Simulation summary

crystal & symmetry & method & real permittivity ε′ at 633 nm & imaginary dielectric function ε_2(633 nm) \\
\hline
GaPd3Y3 & C2/m, no. 12 & DFT-r2SCAN & -5.9 & 15 \\
Y10C3Bi4 & I4/mmm & r2SCAN+rVV10 & 2.1 & 6.3 \\
Al9Cu2Y3 & Immm, no. 71 & DFT-r2SCAN & 1.5 & 30 \\
Ni4ScTi3 & R-3m, no. 166 & DFT-r2SCAN & 2.2 & 13 \\
Ti5VPd4 & P4/mmm & DFT-r2SCAN & -5.4 & 16 \\
SrRu2Zn2B & P4/mmm & DFT-r2SCAN & 4.5 & 8.0 \\
ordered WTe0.5Se1.5 & Pm, no. 6 & r2SCAN+rVV10 & 8.3 & 6.9 \\
Mg2NOY6 & Fm-3m, no. 225 & DFT-r2SCAN & 5.2 & 14 \\